DFT results

Ba3Mg6Pt3AgAu2 [Fmm2] by DFT (PBEsol) => mean distance from Ag to its 5 nearest neighbours 2.823 Å